TbNiNpO₆ (P-31c, trigonal) was studied in r2SCAN+U shifted to the HSE06 gap (remark: 4f levels left out), where its theoretical blueshift of the absorption onset from the bandgap equals 0.04 eV, its lowest photon energy with direct absorption coefficient α_dir ≥ 10 μm⁻¹ equals 3.42 eV, its direct optical absorption coefficient α at λ = 589 nm equals 0.00 per μm and its limiting efficiency of a 0.5-micrometre-thick solar cell based on the direct absorption spectrum equals 6.5 %.

Within r2SCAN meta-GGA, BaPdSn₂Ge (I4mm, tetragonal) (remark: metallic, and in good metals electrons carry most of the heat) is found to have a bulk/shear modulus ratio of 1.96, a speed of sound (longitudinal) of 3.90 km s⁻¹, a transverse sound velocity of 2.15 km s⁻¹, a mean acoustic wave velocity of 2.39 km s⁻¹, a Θ_D of 243 K and a minimum lattice thermal conductivity of 0.53 W/m·K.

cubic LuMg(111) deposited on tetragonal Ti₅Si₄(100) was studied in r2SCAN+rVV10, where its work of separation W_sep equals 3.00 J m-2, its minimum atom–atom distance between film and substrate equals 2.61 Å and its contact potential difference Φ(film) − Φ(substrate) equals -0.87 eV.

MnH₁₂TeO₉ (R3, rhombohedral) (at 3 GPa) was studied in PBEsol+U, where its theoretical band gap E_g equals 3.90 eV.

KPrTe₂ (R-3m, rhombohedral) (at 300 K) was studied in r2SCAN+rVV10, where its cubic anharmonic force as a percentage of the harmonic force at classical thermal displacements equals 23, its percentage share of four-phonon interactions in the scattering of heat-conducting phonons equals 12 and its tunnelling contribution as a percentage of thermal conductivity equals 2.

C₁₀H₂₄N₂NiO₆ (C2, monoclinic) (at 4 GPa) was studied in r2SCAN+rVV10, where its magnetic moment per atom equals 0.05 μB per atom.

Within r2SCAN+rVV10, AcGaS₃ (C2/m, monoclinic) is found to have a main component V_zz of the EFG tensor at Ga of 5.45 ×10²¹ V/m², an electric field gradient asymmetry η at the gallium nucleus of 0.77, a magnitude of the Ga quadrupole coupling constant of 22.6 MHz, a highest nuclear quadrupole resonance frequency of gallium of 12.3 MHz, a main component V_zz of the EFG tensor at Ac of 21.9 ×10²¹ V/m² and an electric field gradient asymmetry η at the actinium nucleus of 0.53.

Within r2SCAN+U+rVV10, Rb2Zn(SO4)2·6H2O (P21/c) is found to have a G-modulus of 11 GPa and a Young modulus of 29 GPa.

cubic MnV₂O₄ was studied in r2SCAN+U, where its formation energy per atom equals -2.42 eV per atom.

Within r2SCAN meta-GGA, Zr₂Ir₃Si (R-3m, rhombohedral) is found to have an absorption cross section per unit volume of a small sphere in water from 400 to 700 nm of 14 μm²/μm³ and an absorption cross section per unit volume of a small sphere in water from 700 to 1350 nm of 4.4 μm²/μm³.

YAgSe₂ (P-3m1, trigonal) was studied in LDA (VWN), where its hole effective mass m_h* harmonically averaged over directions equals 0.277 m_0.

A Mg atom occupying an Al lattice site in Cu₂InAlSe₄ (I-4, tetragonal) (in the growth that favours it most) was studied in r2SCAN with HSE06 band edges, where its formation energy at the VBM for charge state 0 equals 0.87 eV and its formation energy at the VBM for charge state -1 equals 0.99 eV.

Within MACE-MPA-0 (machine-learned potential), a neutral Ag vacancy in Pd2AgSn (P4/mmm) (32-atom cell, from the pure elements) is found to have a ΔE_f of 0.54 eV.

YMgAl (P-62m, hexagonal) was studied in r2SCAN meta-GGA, where its width of the hyperbolic region equals 0.00 eV and its ⟨ε_2^inter⟩ (800–2500 nm) equals 42.

Within r2SCAN+U, YbV(AsO₄)₂ (C2/m, monoclinic) is found to have a Drude plasma frequency of 0.51 eV, a root-mean-square Fermi velocity of 0.44 ×10⁵ m/s, an interconnect figure of merit ρλ of 113 ×10⁻¹⁶ Ω m², a plasma frequency along the direction where it is lowest of 0.20 eV, a Drude plasma energy (maximum over directions) of 0.73 eV and a ρλ product along the best axis of 68.7 ×10⁻¹⁶ Ω m².

Within r2SCAN meta-GGA, ZrTi₂Ru₃ (P4/mmm, tetragonal) is found to have a theoretical band gap E_g of 0.00 eV.

Within r2SCAN meta-GGA, the (010) surface of Ca2GaSi (Amm2) (6.6 Å film) is found to have a surface formation energy of 1.06 J m-2.

Within DFT (PBEsol), W₃Fe₅ (P4/mmm, tetragonal) is found to have a D(E) averaged from about 0.2 eV below to about 0.2 eV above E_F of 0.807 states/eV per atom, a near-E_F spin polarization of 4.61 % and a largest local spin magnetic moment μ_spin of 2.012 Bohr magnetons.

Within r2SCAN meta-GGA, VRuAs (F-43m, cubic) is found to have a r2SCAN band gap before spin-orbit correction of 0.44 eV.

Within r2SCAN meta-GGA, BaMg₂F₆ (P4/mmm, tetragonal) is found to have a barium phonon band centre of 119 cm⁻¹, a magnesium phonon band centre of 334 cm⁻¹ and a fluorine phonon band centre of 273 cm⁻¹.

NaLiSe (Pnma, orthorhombic) was studied in r2SCAN meta-GGA, where its square root of the a-axis mean-square displacement of Na at 298 K equals 0.134 Å, its u_rms(Na) along b at 298 K equals 0.136 Å, its square root of the c-axis mean-square displacement (MSD) of Na at 298 K equals 0.140 Å, its square root of the a-axis mean-square displacement of Li at 298 K equals 0.137 Å, its u_rms(Li) along b at 298 K equals 0.128 Å and its square root of the c-axis mean-square displacement (MSD) of Li at 298 K equals 0.132 Å.

Within r2SCAN with HSE06 band edges, a Zr atom occupying an Y lattice site in Y₆WO₁₂ (R-3, rhombohedral) (remark: further charges may be stable) is found to have an emission linewidth at room temperature for hole capture by the 0 charge state of 0.67 eV.

Within r2SCAN meta-GGA, Sr₂MnRh₃As₄ (P-4m2, tetragonal) (remark: metallic, and in good metals electrons carry most of the heat) is found to have a bulk/shear modulus ratio of 2.66, a speed of sound (longitudinal) of 4.56 km s⁻¹, a transverse sound velocity of 2.28 km s⁻¹, a mean acoustic wave velocity of 2.56 km s⁻¹, a Θ_D of 284 K and a minimum lattice thermal conductivity of 0.71 W/m·K.

RbU(SO₄)₂ (P6₃/mmc, hexagonal) was studied in r2SCAN+U, where its crystal density equals 4.95 g/cm3.

Within r2SCAN+rVV10, amorphous Sn–Ga–Zn–O (19.5 at.% Sn, 14 at.% Ga, 3.3 at.% Zn and 63.2 at.% O) (remark: a learned potential made the glass) is found to have an electronic dielectric constant of 4.15 and an ε(0) of 13.6.

Ir₃GaAl₂ (P4/mmm, tetragonal) was studied in r2SCAN meta-GGA (remark: metallic, and in good metals electrons carry most of the heat), where its bulk/shear modulus ratio equals 2.47, its speed of sound (longitudinal) equals 5.20 km s⁻¹, its transverse sound velocity equals 2.66 km s⁻¹, its mean acoustic wave velocity equals 2.98 km s⁻¹, its Θ_D equals 373 K and its minimum lattice thermal conductivity equals 1.0 W/m·K.

Within r2SCAN+rVV10 with HSE06 band edges, the L10 platinum manganese (110)/hexagonal zinc sulfide (10-10) [4H polytype] contact (remark: this method failed a lab check: a barrier's change between two metals on one substrate) is found to have an electron injection barrier of 1.50 eV and a hole injection barrier of 1.94 eV.

HgFeNpO6 (P42nm) was studied in r2SCAN+U, where its energy above the convex hull equals 115 meV/atom, its crystal density equals 8.35 g/cm3 and its SOC-corrected formation energy equals -1.879 eV per atom.

Within r2SCAN+U, YMn₂O₆ (P-31m, trigonal) (remark: metallic, and in good metals electrons carry most of the heat) is found to have a bulk/shear modulus ratio of 2.83, a speed of sound (longitudinal) of 7.12 km s⁻¹, a transverse sound velocity of 3.49 km s⁻¹, a mean acoustic wave velocity of 3.92 km s⁻¹, a Θ_D of 520 K and a minimum lattice thermal conductivity of 1.6 W/m·K.

AlGaSb₂O₈ (P2, monoclinic) (-0.5% biaxial strain in the (001) plane) was studied in r2SCAN meta-GGA, where its V/N equals 10.2 Å³/atom.

Bi4V2O11 (Cm) was studied in r2SCAN meta-GGA, where its elastic tensor component C46 equals -9.9 GPa.

Within r2SCAN+rVV10 with HSE06 band edges, a missing As atom in Ba₂MgAs₂ (Cmc2₁, orthorhombic) (site 4a at 0 0.44 0.8) is found to have an E(2+/+) - E_VBM of 0.70 eV, an E_CBM - E(2+/+) of 0.76 eV, an E(+/0) - E_VBM of 1.44 eV and an E_CBM - E(+/0) of 0.02 eV.